| compound | symmetry | measured | theory | remark | result |
|---|---|---|---|---|---|
| Pt₃FeSc₂Si₄ | P4̄m2 | - | r²SCAN | - | energy above the convex hull 70 meV atom⁻¹; cohesive energy (E_coh) 5.75 eV per atom; DOS at EF 0.46 per eV per atom; γ_bare 10.9 mJ/(mol K²); D_calc 8.87 g/cm3; formation energy per atom including spin-orbit coupling -0.906 eV per atom |
| MnNaCs₂I₆ | P3̄m1 | - | r2SCAN+U+rVV10 | - | energy above the convex hull 52 meV atom⁻¹; DOS at EF 0.18 per eV per atom; γ_bare 4.3 mJ/(mol K²); D_calc 4.54 g/cm3; formation energy per atom including spin-orbit coupling -1.234 eV per atom |
| AlPt₆Y₂ | C2/m | - | r²SCAN | - | energy above the convex hull 0.0 meV atom⁻¹; cohesive energy (E_coh) 6.26 eV per atom; DOS at EF 0.44 per eV per atom; γ_bare 9.27 mJ/(mol K²); D_calc 14.11 g/cm3; formation energy per atom including spin-orbit coupling -1.116 eV per atom |
| In₂Au₃Pd₃ | Pmmm | - | r²SCAN | - | energy above the convex hull 1 meV atom⁻¹; cohesive energy (E_coh) 3.81 eV per atom; DOS at EF 0.34 per eV per atom; γ_bare 6.32 mJ/(mol K²); D_calc 13.9 g/cm3; formation energy per atom including spin-orbit coupling -0.397 eV per atom |
| Al₄La | I4/mmm | density 4.08 g/cm³ (tetragonal, X-ray density) | r²SCAN | - | energy above the convex hull 5 meV atom⁻¹; cohesive energy (E_coh) 4.04 eV per atom; DOS at EF 0.50 per eV per atom; γ_bare 5.90 mJ/(mol K²); D_calc 3.86 g/cm3 |
| Sn₂Ni₄YCa | P6̄m2 | - | r²SCAN | - | energy above the convex hull 68 meV atom⁻¹; cohesive energy (E_coh) 4.32 eV per atom; DOS at EF 0.62 per eV per atom; γ_bare 11.68 mJ/(mol K²); D_calc 6.72 g/cm3; formation energy per atom including spin-orbit coupling -0.402 eV per atom |
| RhNbGe | Pnma | - | r²SCAN | - | energy above the convex hull 0.0 meV atom⁻¹; cohesive energy (E_coh) 5.92 eV per atom; DOS at EF 0.20 per eV per atom; γ_bare 1.38 mJ/(mol K²); D_calc 9.66 g/cm3 |
| Heusler InAu₂Pr | - | - | r²SCAN | 4f levels left out | energy above the convex hull 0.0 meV atom⁻¹; DOS at EF 0.37 per eV per atom; γ_bare 3.48 mJ/(mol K²); D_calc 11.91 g/cm3; formation energy per atom including spin-orbit coupling -0.741 eV per atom |
| GaIr₂Sc | Fm3̄m | - | r²SCAN | - | energy above the convex hull 0.0 meV atom⁻¹; cohesive energy (E_coh) 6.15 eV per atom; DOS at EF 0.08 per eV per atom; γ_bare 0.80 mJ/(mol K²); D_calc 13.82 g/cm3; formation energy per atom including spin-orbit coupling -0.845 eV per atom |
| Ir₂Mg₂Ge | P4/mbm | - | r²SCAN | - | energy above the convex hull 42 meV atom⁻¹; cohesive energy (E_coh) 4.75 eV per atom; DOS at EF 0.53 per eV per atom; γ_bare 6.30 mJ/(mol K²); D_calc 9.97 g/cm3; formation energy per atom including spin-orbit coupling -0.410 eV per atom |
| ZrCu6Ga6 | Immm | - | r²SCAN | - | energy above the convex hull 0.0 meV atom⁻¹; cohesive energy (E_coh) 3.82 eV per atom; DOS at EF 0.22 per eV per atom; γ_bare 6.8 mJ/(mol K²); D_calc 8.19 g/cm3 |
| Be₂PuNaH₈ | P3̄ | - | r²SCAN | - | energy above the convex hull 24 meV atom⁻¹; cohesive energy (E_coh) 2.86 eV per atom; DOS at EF 0.03 per eV per atom; γ_bare 0.8 mJ/(mol K²); D_calc 3.86 g/cm3; formation energy per atom including spin-orbit coupling -0.291 eV per atom |